r2SCAN meta-GGA run on Hf3Ru2Cu (space group P4/mmm) finished: unit cell volume = 101.0 Å³, number of atoms in the cell = 6, volume per atom = 16.83 Å³
r²SCAN+rVV10 run on monoclinic InTl₃Rb₂Cl₆ (space group C2/m) finished: volume of the conventional unit cell (Z = 2) = 792.5 Å³
PET-MAD-S 1.6 (machine-learned potential) run on Ga3NO3 (space group P63/m) finished: cell volume V = 182.3 Å³, number of atoms in the cell = 14
EAM (force field) run on tetragonal Mo₂TaTi (space group P4mm) finished: volume of the unit cell (Z = 1) = 66.10 Å³, volume per atom = 16.52 Å³
MACE-MPA-0 (machine-learned potential) run on orthorhombic Co₂FeWP₂ (space group Pmn2₁) finished: volume of the conventional unit cell = 137.1 Å³, number of atoms in the cell = 12
HSE06+D3(BJ) run on rhombohedral ZrSe₂ (space group R3̄m) finished: unit cell volume (hexagonal axes) = 434.1 Å³, number of formula units Z = 6
rev-vdW-DF2 run on monoclinic Sn₂ZrHfS₄Se₄ (space group C2/m) finished: cell volume (24 atoms) = 573.4 Å³
rVV10 run on C6H2F4O2 (space group P21/c) finished: unit cell volume (28 atoms) = 291.2 Å³, volume per atom = 10.40 Å³
GGA-PBE run on Heusler AlTiPd₂ (space group Fm3̄m) finished: cell volume V (16 atoms) = 244.8 Å³
r2SCAN meta-GGA run on trigonal BiInCsH (space group P3m1) finished: cell volume (Z = 1) = 134.8 Å³
PET-OMAD-S+D3(BJ) (machine-learned potential) run on monoclinic SnCs₂BrClI₂ (space group C2/m) finished: cell volume (Z = 2) = 565.6 Å³, volume per atom = 40.40 Å³
r²SCAN+rVV10 run on Bi2CdS4 (space group C2/m) finished: cell volume (Z = 4) = 682.6 Å³
MACE-MPA-0 (machine-learned potential) run on trigonal Mg₃Pd₂ (space group P3̄m1) finished: volume of the unit cell (5 atoms) = 95.96 Å³, volume per atom = 19.19 Å³
PW91 run on tetragonal Cu₃Sr₂O₄Cl₂ (space group I4/mmm) (remark: doubtful) finished: unit cell volume = 388.6 Å³, number of atoms in the cell = 22, volume per atom = 17.66 Å³
HSE06 hybrid DFT run on tetragonal CuBO₂ (space group I4̄2d) finished: conventional cell volume (Z = 4) = 128.5 Å³, volume per atom = 8.030 Å³
r²SCAN+rVV10 run on rhombohedral Ga₂AgTe₄ (space group R3̄m) finished: volume of the conventional unit cell (hexagonal axes) = 635.0 Å³, number of atoms in the cell = 21, volume per atom = 30.24 Å³
r²SCANh run on monoclinic Zn₃Si₂P₄Te (space group C2) finished: cell volume (Z = 6) = 1225 Å³, volume per atom = 20.42 Å³
r2SCAN meta-GGA run on orthorhombic NbAlO₃ (space group Pmn2₁) finished: unit cell volume = 109.0 Å³, number of formula units Z = 2
HSE12s+SOC run on tetragonal Pd₅ScAs (space group P4/mmm) finished: conventional cell volume = 111.3 Å³, number of formula units Z = 1, volume per atom = 15.89 Å³
DFT-LDA run on tetragonal ZnSrGeS₄ (space group I4̄) finished: conventional cell volume = 312.5 Å³, number of atoms in the cell = 14
PET-OMat-S (machine-learned potential) run on orthorhombic ordered In₀.₅Al₀.₅Sb (space group Pmc2₁) finished: volume of the unit cell = 265.8 Å³, number of atoms in the cell = 8
GGA-PBEsol run on monoclinic PtNi₃Ca₈ (space group Pm) finished: volume of the unit cell (12 atoms) = 337.1 Å³, volume per atom = 28.09 Å³
r2SCAN meta-GGA run on hexagonal BaBrI (space group P6̄2m) finished: unit-cell volume = 339.3 Å³, number of atoms in the cell = 9
GGA-PBEsol run on trigonal Sr₂BaSi₆N₂O₁₂ (space group P3̄) finished: unit cell volume = 298.9 Å³, number of formula units Z = 1
MACE-MPA-0 (machine-learned potential) run on TaNbSe5 (space group I4mm) finished: cell volume V = 567.1 Å³, number of formula units Z = 2
GGA-PBEsol run on monoclinic In₄Ag₆AuCo (space group Cm) finished: unit-cell volume (Z = 2) = 423.9 Å³
PET-OMAD-S (machine-learned potential) run on tetragonal CGe₂Si₅ (space group I4̄2m) finished: cell volume = 280.3 Å³, number of formula units Z = 2, volume per atom = 17.52 Å³
PET-OMat-S (machine-learned potential) run on trigonal TiRb₂Cl₆ (space group P3̄m1) finished: unit cell volume (9 atoms) = 268.3 Å³
r2SCAN meta-GGA run on monoclinic BiKO₂ (space group Cm) finished: conventional cell volume (Z = 2) = 143.0 Å³
r²SCAN+rVV10 run on tetragonal BiBeHf (space group P4/nmm) finished: volume of the conventional unit cell = 120.8 Å³, number of atoms in the cell = 6
r²SCAN+U run on orthorhombic UAgLiBr₆ (space group Pnn2) finished: unit cell volume (Z = 2) = 539.8 Å³
GGA-PBE run on monoclinic CoPtGeSi (space group P2₁) finished: cell volume V = 110.7 Å³, number of atoms in the cell = 8